With mBEEF, we obtain for Ba3CaSe4 (Cmmm) (on the lattice of Ba3CaTe4) a calculated band-gap energy of 2.87 eV.